Simulation summary

Task: estimate the r2SCAN+rVV10 result for jeppeite (K₂Ti₆O₁₃).
Answer: lattice constant a 15.534 Å, lattice constant b 3.781 Å, lattice constant c 9.112 Å and cell angle β 99.60 degrees

Q: What does DFT-PBEsol give for Ta₂Ti₂GeSi (space group #99)?
A: The volume is 15.5 Å³ per atom.

Q: What does r2SCAN + spin-orbit coupling give for Ag₂SiSe₃ (space group #9)?
A: The undoped conductivity over relaxation time (900 K) is 0.0010 ×10¹⁸ per Ω m s.

Q: What does rVV10 give for NbMo3Se2Te6 (space group P3m1)?
A: The volume is 25.6 Å³ per atom.